Computed values

GaZnAgTe3 (Cm, monoclinic), Li_Zn by r2SCAN+rVV10 with HSE06 band edges -> transition level above valence band (0/-1) 0.03 eV, transition level below conduction band (0/-1) 0.94 eV
In4Pt2Gd5 (Pbam, orthorhombic) by r2SCAN -> elastic constant (C11) 106 GPa, elastic constant (C12) 50.0 GPa, elastic constant (C13) 59.8 GPa, elastic constant (C22) 129 GPa, elastic constant (C23) 50.4 GPa, elastic constant (C33) 104 GPa
ZnBiI (Cmcm), +1.6% uniaxial strain along [001] by LDA -> lowest optical phonon at the zone centre (negative if imaginary) 10.59 cm⁻¹
Li2O2 (dilithium peroxide) (P-62m, hexagonal), H_i by r2SCAN with HSE06 band edges (remark: further charges may be stable) -> zero phonon line (electron capture at charge 0) 2.68 eV, relaxation energy (electron capture at charge 0) 1.66 eV, mean phonon energy (electron capture at charge 0) 94 meV, lower bound on the Huang Rhys factor (electron capture at charge 0) 17.5, classical barrier to nonradiative capture (electron capture at charge 0) 0.16 eV, emission peak if radiative (electron capture at charge 0) 1.02 eV
an amorphous solid of 75.0% PbO, 25.0% Ga2O3 by moles by r2SCAN+rVV10 (remark: a learned potential made the glass) -> harmonic heat capacity (500 K) 0.296 J/(g K), harmonic heat capacity (600 K) 0.302 J/(g K)
Co2(TeO3)Cl2 (P21/m) by r2SCAN+U+rVV10 -> energy above hull 0.0 meV/atom, density 4.59 g/cm³, formation energy with spin-orbit coupling -1.174 eV/atom
Sc4C2SbSe (P-6m2, hexagonal) by PBEsol+SOC -> resistivity rise at 300 K 0.35 % per K, resistivity at 77 K 13 μΩ cm, resistivity of 8nm wire along best of three axes at 300 K 61 μΩ cm, current weighted mean free path at 300 K 7.1 nm, Drude lifetime at 300 K 7.9 fs, electronic thermal conductivity by Wiedemann Franz at 300 K 12 W/(m K)
GaPt3Y4 (Pmm2, orthorhombic) by r2SCAN -> mean Bader basin volume (Y) 15.8 Å³, mean Bader basin volume (Pt) 30.1 Å³, mean Bader basin volume (Ga) 26.4 Å³
BaAlSn (Pnma) by r2SCAN -> states at Fermi level with spin-orbit coupling 0.25 per eV per atom
ZnNi4La (F-43m, cubic) by r2SCAN -> electrons per atom (filled shells, Zn 3d) 10, band centre from the Fermi level (filled shells, Zn 3d) -7.26 eV
Y3Ge5/4H-SiC(0001) metal-semiconductor junction by r2SCAN -> interface energy 1.58 J/m²
Mg6GeO8 (Fm-3m, cubic), V_O, at (0.23, 0, 0) on a 24e lattice site by r2SCAN with HSE06 band edges (remark: further charges may be stable) -> zero phonon line (electron capture at charge +2) 3.33 eV, relaxation energy (electron capture at charge +2) 1.38 eV, mean phonon energy (electron capture at charge +2) 60 meV, lower bound on the Huang Rhys factor (electron capture at charge +2) 22.8, classical barrier to nonradiative capture (electron capture at charge +2) 0.69 eV, emission peak if radiative (electron capture at charge +2) 1.95 eV